formula & space group & method & result \\
\hline
KMgIrCl6 & P-31c & r2SCAN+rVV10 & rms displacement along one axis at 298 K (K) 0.154 Å; rms displacement along one axis at 298 K (Mg) 0.136 Å; rms displacement along one axis at 298 K (Ir) 0.118 Å; rms displacement along one axis at 298 K (Cl) 0.157 Å \\
orthorhombic Ba4NiSbO8 & Cmmm, No. 65 & r2SCAN+U & rms displacement along one axis at 298 K (Ba) 0.080 Å; rms displacement along one axis at 298 K (Ni) 0.068 Å; rms displacement along one axis at 298 K (Sb) 0.062 Å; rms displacement along one axis at 298 K (O) 0.092 Å \\
W7Mo & Im-3m & r2SCAN meta-GGA & rms displacement along one axis at 298 K (W) 0.046 Å; rms displacement along one axis at 298 K (Mo) 0.047 Å \\
tetragonal zirconium germanate & I41/a, No. 88 & r2SCAN meta-GGA & rms displacement along one axis at 298 K (Zr) 0.054 Å; rms displacement along one axis at 298 K (Ge) 0.056 Å; rms displacement along one axis at 298 K (O) 0.070 Å \\
orthorhombic Ca3P4 & Fdd2, No. 43 & r2SCAN meta-GGA & rms displacement along one axis at 298 K (Ca) 0.097 Å; rms displacement along one axis at 298 K (P) 0.092 Å \\
Pd5ZnP & P4/mmm & r2SCAN meta-GGA & rms displacement along one axis at 298 K (Pd) 0.084 Å; rms displacement along one axis at 298 K (Zn) 0.097 Å; rms displacement along one axis at 298 K (P) 0.075 Å \\
BaCoO2 & P3121 & r2SCAN+U & rms displacement along one axis at 298 K (Ba) 0.100 Å; rms displacement along one axis at 298 K (Co) 0.088 Å; rms displacement along one axis at 298 K (O) 0.113 Å \\
cubic magnesium orthosilicate & Fd-3m, No. 227 & r2SCAN meta-GGA & rms displacement along one axis at 298 K (Mg) 0.064 Å; rms displacement along one axis at 298 K (Si) 0.051 Å; rms displacement along one axis at 298 K (O) 0.062 Å \\
SiN2 & Pa-3 & r2SCAN meta-GGA & rms displacement along one axis at 298 K (Si) 0.042 Å; rms displacement along one axis at 298 K (N) 0.046 Å \\
tetragonal Cu7Ag & I4/mmm, No. 139 & r2SCAN meta-GGA & rms displacement along one axis at 298 K (Cu) 0.085 Å; rms displacement along one axis at 298 K (Ag) 0.079 Å \\
orthorhombic CaCoSi4O10 & Ccce, No. 68 & r2SCAN+U & rms displacement along one axis at 298 K (Ca) 0.095 Å; rms displacement along one axis at 298 K (Co) 0.087 Å; rms displacement along one axis at 298 K (Si) 0.080 Å; rms displacement along one axis at 298 K (O) 0.127 Å \\
orthorhombic Sr4TiRuO8 & Cmmm, No. 65 & r2SCAN meta-GGA & rms displacement along one axis at 298 K (Sr) 0.081 Å; rms displacement along one axis at 298 K (Ti) 0.064 Å; rms displacement along one axis at 298 K (Ru) 0.053 Å; rms displacement along one axis at 298 K (O) 0.092 Å \\
rhombohedral lithium hexafluoroarsenate & R-3, No. 148 & r2SCAN meta-GGA & rms displacement along one axis at 298 K (Li) 0.141 Å; rms displacement along one axis at 298 K (As) 0.096 Å; rms displacement along one axis at 298 K (F) 0.130 Å \\
La2ScTaO7 & Imma & r2SCAN meta-GGA & rms displacement along one axis at 298 K (La) 0.085 Å; rms displacement along one axis at 298 K (Sc) 0.066 Å; rms displacement along one axis at 298 K (Ta) 0.059 Å; rms displacement along one axis at 298 K (O) 0.080 Å \\
double perovskite Gd2MgIrO6 & - & r2SCAN meta-GGA & rms displacement along one axis at 298 K (Gd) 0.070 Å; rms displacement along one axis at 298 K (Mg) 0.068 Å; rms displacement along one axis at 298 K (Ir) 0.052 Å; rms displacement along one axis at 298 K (O) 0.078 Å \\
C15 TiCo2 & Fd-3m & r2SCAN meta-GGA & rms displacement along one axis at 298 K (Ti) 0.089 Å; rms displacement along one axis at 298 K (Co) 0.071 Å \\
cubic perovskite rubidium cobalt fluoride & - & r2SCAN+U & rms displacement along one axis at 298 K (Rb) 0.101 Å; rms displacement along one axis at 298 K (Co) 0.073 Å; rms displacement along one axis at 298 K (F) 0.105 Å \\
NiPO4 & Pnma & r2SCAN+U & rms displacement along one axis at 298 K (Ni) 0.067 Å; rms displacement along one axis at 298 K (P) 0.065 Å; rms displacement along one axis at 298 K (O) 0.084 Å \\
cubic Ba2YFeO6 & Fm-3m, No. 225 & r2SCAN+U & rms displacement along one axis at 298 K (Ba) 0.076 Å; rms displacement along one axis at 298 K (Y) 0.060 Å; rms displacement along one axis at 298 K (Fe) 0.053 Å; rms displacement along one axis at 298 K (O) 0.084 Å \\
Cs2RbV3F12 & P-1 & r2SCAN+U & rms displacement along one axis at 298 K (Cs) 0.164 Å; rms displacement along one axis at 298 K (Rb) 0.131 Å; rms displacement along one axis at 298 K (V) 0.096 Å; rms displacement along one axis at 298 K (F) 0.150 Å \\
Sr3In2Ge3O12 garnet & - & r2SCAN meta-GGA & rms displacement along one axis at 298 K (Sr) 0.076 Å; rms displacement along one axis at 298 K (In) 0.066 Å; rms displacement along one axis at 298 K (Ge) 0.062 Å; rms displacement along one axis at 298 K (O) 0.079 Å \\
monoclinic LiBaBS3 & P21/c, No. 14 & r2SCAN meta-GGA & rms displacement along one axis at 298 K (Li) 0.167 Å; rms displacement along one axis at 298 K (Ba) 0.118 Å; rms displacement along one axis at 298 K (B) 0.107 Å; rms displacement along one axis at 298 K (S) 0.123 Å \\
CaPd2As2 & I4/mmm & r2SCAN meta-GGA & rms displacement along one axis at 298 K (Ca) 0.110 Å; rms displacement along one axis at 298 K (Pd) 0.127 Å; rms displacement along one axis at 298 K (As) 0.104 Å \\
cubic FrYbCl3 & Pm-3m, No. 221 & r2SCAN+rVV10 & rms displacement along one axis at 298 K (Fr) 0.158 Å; rms displacement along one axis at 298 K (Yb) 0.102 Å; rms displacement along one axis at 298 K (Cl) 0.167 Å \\